DFT results

cubic Cr (Im$\bar{3}$m) by B3LYP -> T$_D$ 535 K [experimental value: Debye temperature 630 K (calorimetric, low-temperature limit)]
cubic Ba$_4$Au$_3$Ge$_{20}$ (Pm$\bar{3}$n) by B3LYP (remark: perhaps far from converged in the k-mesh) -> T$_D$ 199 K [experimental value: Debye temperature 249 K (type-I clathrate, calorimetric, heat capacity)]
1T-HfTe2 (P-3m1) by HSE06+D3 -> T$_D$ 202 K
rhombohedral Bi$_2$Te$_3$ by PBE0 -> T$_D$ 119 K [experimental value: Debye temperature 155 K (calorimetric, near 0 K, from T^3 law)]